Compound; Space group; Method; Result
lanthanum ruthenium iridium phosphide La2RuIr3P4; P-4m2; r²SCAN; "average QTAIM charge of La 1.59 e; average QTAIM charge of Ru -0.11 e; average QTAIM charge of Ir -0.65 e; average QTAIM charge of P -0.28 e"
magnesium hafnium antimonide Mg14HfSb; Amm2; r²SCAN; "average QTAIM charge of Mg 0.50 e; average QTAIM charge of Hf -3.77 e; average QTAIM charge of Sb -2.44 e"
Ta5V5Ge6; Amm2; r²SCAN; "average QTAIM charge of Ta 0.76 e; average QTAIM charge of V 0.81 e; average QTAIM charge of Ge -1.30 e"
Cr2NiPt5; Pbam; r²SCAN; "average QTAIM charge of Cr 1.16 e; average QTAIM charge of Ni 0.35 e; average QTAIM charge of Pt -0.53 e"
CdS; Pm-3n; r2SCAN+rVV10; "average QTAIM charge of Cd 0.95 e; average QTAIM charge of S -0.95 e"
Hf-Mn compound HfMn12; C2; r²SCAN; "average QTAIM charge of Hf 1.42 e; average QTAIM charge of Mn -0.12 e"
Y-Mg-Ru compound Y2MgRu2; C2/c; r²SCAN; "average QTAIM charge of Y 1.52 e; average QTAIM charge of Mg 1.37 e; average QTAIM charge of Ru -2.20 e"
Tl2AgBrCl3; Amm2; r2SCAN+rVV10; "average QTAIM charge of Tl 0.74 e; average QTAIM charge of Ag 0.72 e; average QTAIM charge of Br -0.47 e; average QTAIM charge of Cl -0.58 e"